Simulation summary

Formula  Space group  Functional  Result
spinel ZnIn2O4  -  DFT (LDA)  volume of the unit cell 698.4 Å³; number of formula units Z 8; volume per atom 12.47 Å³
Mg2PtAg  No. 225  DFT (LDA)  unit cell volume 252.6 Å³; number of formula units Z 4
SrMg2SnH8  No. 164  DFT (LDA)  unit-cell volume 183.0 Å³; number of atoms in the cell 12
Cu7Sb  No. 225  SevenNet-0 (machine-learned potential)  unit cell volume 424.8 Å³; number of atoms in the cell 32